Simulation summary

tetragonal TiTaVO6 (P42nm, no. 102) | r2SCAN+U shifted to the HSE06 gap | static index of refraction (electronic only): 2.30 | ε_inf: 5.27 | index of refraction at 589 nm: 2.40 | birefringence in the long-wavelength limit: 0.108 | Δn(589 nm): 0.111 | direct optical absorption onset E_onset at 1 μm⁻¹: 2.80 eV
trigonal AcPa2O6 (P-3m1, no. 164) | hybrid DFT (HSE06) | maximum magnitude of the atomic-sphere moment μ(Pa): 0.39 μB